When the Sc-Zr-Pd-Sn compound ScZrPd₂Sn₂ in R3m is calculated with r2SCAN, the C_abs/V of a small sphere in water (400–700 nm) is 9.5 μm²/μm³ and the C_abs/V of a small sphere in water (700–1350 nm) is 4.0 μm²/μm³. When the La-Pd-Cu-In compound La₃Pd₂CuIn₃ in P6̄2m is calculated with r2SCAN, the C_abs/V of a small sphere in water (400–700 nm) is 18 μm²/μm³ and the C_abs/V of a small sphere in water (700–1350 nm) is 5.0 μm²/μm³. We ran r2SCAN on the Ba-La-Pt compound BaLaPt₁₀ in Pmmm and found that its C_abs/V of a small sphere in water (400–700 nm) is 14 μm²/μm³ and its C_abs/V of a small sphere in water (700–1350 nm) is 4.1 μm²/μm³. We ran r2SCAN on the Rh-Cu-Zn compound Rh₂CuZn₃ in P4/mmm and found that its C_abs/V of a small sphere in water (400–700 nm) is 18 μm²/μm³ and its C_abs/V of a small sphere in water (700–1350 nm) is 5.7 μm²/μm³.